Simulation summary

* Y2NiZn (P21/m): r2SCAN volume of the unit cell 172.6 Å³, number of atoms in the cell 8, volume per atom 21.58 Å³
* ordered HfS1.5Se0.5 (P3m1): PBE+D3(BJ) cell volume (6 atoms) 135.1 Å³, volume per atom 22.52 Å³
* Y2C3N6 (R-3c): PBEsol unit-cell volume (hexagonal axes) 1057 Å³, number of formula units Z 6
* BaAg2TiSSe3 (Cm): r2SCAN cell volume V 423.3 Å³, number of formula units Z 2